Calculated properties

Formula; Space group; Theory; 4d-projected electron count per Y site in the occupied bands; 4p-projected electron count per Se site in the occupied bands; Occupied Se 4p band centre relative to EF [eV]; 3p-projected electron count per S site in the occupied bands; Occupied S 3p band centre relative to EF [eV]
SSe3Y4; #221; DFT-r2SCAN; 2.2; 4.6; -5.40; 4.7; -5.38